First-principles data

r²SCAN predicts that CuSeO3 (cupric selenite) (P21/c) has a modulus of elasticity in shear of 26.3 GPa, a Young modulus of 66.2 GPa, a Poisson's coefficient ν of 0.26, a ρ_calc of 4.68 g/cm^3, a K of 44.4 GPa and a universal anisotropic index of 0.42. r²SCAN gives Pd2CuIn (Fm-3m) (remark: elastically unstable) a ρ_calc of 10.6 g/cm^3.